Q: What does r2SCAN+rVV10 and r2SCAN give for hexagonal MgRbCl3 (P63/mmc, #194)?
A: The electron Frohlich coupling is 3.68, the electron polaron binding is 97 meV, the electron polaron mass is 0.86 m_e, the hole Frohlich coupling is 7.43 and the mean longitudinal polar phonon is 25 meV.

Task: estimate the r2SCAN+rVV10 and r2SCAN result for CaLaAsSe (R3m).
Answer: electron Frohlich coupling 0.973, electron polaron binding 27 meV, electron polaron mass 0.43 m_e, hole Frohlich coupling 1.33, hole polaron binding 37 meV and hole polaron mass 0.97 m_e

Task: estimate the r2SCAN meta-GGA result for monoclinic ZrK2Ge2O7 (C2/c, #15).
Answer: electron Frohlich coupling 2.63, electron polaron binding 158 meV, electron polaron mass 0.86 m_e, hole Frohlich coupling 8.01 and mean longitudinal polar phonon 58 meV

Task: estimate the r2SCAN meta-GGA result for trigonal ZrSrTeO6 (P312, #149).
Answer: electron Frohlich coupling 2.56, electron polaron binding 154 meV, electron polaron mass 0.99 m_e, hole Frohlich coupling 8.75 and mean longitudinal polar phonon 59 meV

Q: What does r2SCAN meta-GGA give for chalcopyrite AlAgS2?
A: The electron Frohlich coupling is 0.527, the electron polaron binding is 23 meV, the electron polaron mass is 0.27 m_e and the mean longitudinal polar phonon is 44 meV.

Task: estimate the r2SCAN+rVV10 and r2SCAN result for tetragonal Bi2Sr4O (I4mm, #107).
Answer: electron Frohlich coupling 1.10, electron polaron binding 22 meV, electron polaron mass 0.28 m_e, hole Frohlich coupling 1.33, hole polaron binding 27 meV and hole polaron mass 0.46 m_e

Q: What does r2SCAN+rVV10 and r2SCAN give for orthorhombic C6H8BKN4 (Cmc21, #36)?
A: The electron Frohlich coupling is 2.97, the electron polaron binding is 98 meV, the electron polaron mass is 4.0 m_e and the mean longitudinal polar phonon is 31 meV.

Q: What does r2SCAN+rVV10 and r2SCAN give for trigonal ZnGeSe2 (P3m1, #156)?
A: The electron Frohlich coupling is 0.744, the electron polaron binding is 16 meV, the electron polaron mass is 0.33 m_e, the hole Frohlich coupling is 1.12, the hole polaron binding is 25 meV and the hole polaron mass is 0.76 m_e.

Q: What does r2SCAN meta-GGA give for YCuSeS (P3m1)?
A: The electron Frohlich coupling is 1.19, the electron polaron binding is 37 meV, the electron polaron mass is 1.2 m_e, the hole Frohlich coupling is 0.873, the hole polaron binding is 27 meV and the hole polaron mass is 0.71 m_e.

Task: estimate the r2SCAN+rVV10 and r2SCAN result for orthorhombic MgCa2As2 (Cmc21, #36).
Answer: electron Frohlich coupling 0.887, electron polaron binding 27 meV, electron polaron mass 0.44 m_e, hole Frohlich coupling 1.21 and hole polaron binding 38 meV

Task: estimate the r2SCAN meta-GGA result for orthorhombic RbIO2F2 (Pca21, #29).
Answer: electron Frohlich coupling 6.36, hole Frohlich coupling 11.1 and mean longitudinal polar phonon 32 meV

Task: estimate the r2SCAN meta-GGA result for wolframite-type GaTaO4 (P2/c).
Answer: electron Frohlich coupling 2.22, electron polaron binding 187 meV, electron polaron mass 1.5 m_e and mean longitudinal polar phonon 81 meV